Simulation summary

formula & space group & theory & result \\
\hline
RhPt3 & P4/mmm & r²SCAN & magnetic transition temperature (MFA) 693 K; θCW 676 K; total magnon bandwidth W_mag 709 meV \\
Cu1 Mn3 Ti4 & P4/mmm & r²SCAN & magnetic transition temperature (MFA) 877 K; θCW 876 K \\
Li2V6O13 & C2/m & r²SCAN & magnetic transition temperature (MFA) 416 K; θCW 384 K; total magnon bandwidth W_mag 328 meV \\
BaIn(AsO4)2 & C2/m & r²SCAN & magnetic transition temperature (MFA) 274 K; θCW 274 K; total magnon bandwidth W_mag 560 meV \\
Rb4RhO4 & I4/m & r²SCAN & magnetic transition temperature (MFA) 35 K; θCW -31 K \\
C5H6MnN2O6 & P21/c & r²SCAN+U+rVV10 & magnetic transition temperature (MFA) 20 K; θCW -23 K; total magnon bandwidth W_mag 1.9 meV; maximum spin wave speed c_max 0.87 km s⁻¹ \\
V6MnNi & P4/mmm & r²SCAN & magnetic transition temperature (MFA) 845 K; θCW -1480 K; total magnon bandwidth W_mag 545 meV \\
Ca1 F4 Ni1 & C2/c & r²SCAN+U & magnetic transition temperature (MFA) 10 K; θCW 7.1 K; total magnon bandwidth W_mag 5.2 meV; maximum spin wave speed c_max 0.39 km s⁻¹ \\
Br6 Li2 Mn1 Tl1 & R3̄ & r²SCAN+U+rVV10 & magnetic transition temperature (MFA) 18 K; θCW -39 K \\
Fe1 Mn1 V6 & Pm3̄ & r²SCAN & magnetic transition temperature (MFA) 501 K; θCW -436 K \\
K3Mn2O8 & C2/m & r²SCAN & magnetic transition temperature (MFA) 119 K; θCW 119 K; total magnon bandwidth W_mag 207 meV \\
MgIn(BO3)2 & R-3 & r²SCAN & magnetic transition temperature (MFA) 157 K; θCW 157 K; total magnon bandwidth W_mag 727 meV \\